Simulation summary

Task: estimate the r²SCAN result for YZnAsO (P4/nmm) (at 300 K).
Answer: median speed of heat-carrying phonons along the lowest-κ direction 2.7 km/s and median τ<sub>ph</sub> (heat carriers, lowest-κ direction) 32 ps

Q: What does r²SCAN give for Y2PdSn6 (Cmmm)?
A: The imaginary part of the interband dielectric function at 3 eV is 16 and the imaginary part of the interband dielectric function at 5 eV is 6.9.